With DFT (r2SCAN), we obtain for the (010) facet of Au2La3Ca (space group No. 26) (Ca termination above Au) a work function of 2.59 eV.

With DFT (r2SCAN), we obtain for the (112) facet of GaPt2Ti2Sb (space group No. 122) (Ti termination above Ti and 2 Pt) a work function of 3.61 eV.

Calculations on the (001) facet of CuPtCaSi2 (space group No. 119) (Si termination above PtCu) with DFT (r2SCAN) yield a work function of 4.62 eV.

With DFT (r2SCAN), we obtain for the (010) facet of CoFeGe4 (space group No. 65) a work function of 4.89 eV.

With DFT (r2SCAN), we obtain for the (001) facet of ordered Na0.5Li1.5Ge (space group No. 62) (Na termination above Ge) a work function of 3.12 eV.

With DFT (r2SCAN), we obtain for the (10-14) facet of GaHf2C (space group No. 166) (Hf termination above GaC) a work function of 3.74 eV.

Calculations on the (101) facet of Al3Ca2Si4 (space group No. 36) (Ca termination above Al2Si2) with DFT (r2SCAN) yield a work function of 3.75 eV.

Calculations on the (111) facet of Y2B5 (space group No. 14) (2 B termination above 3 Y) with DFT (r2SCAN) yield a work function of 2.72 eV.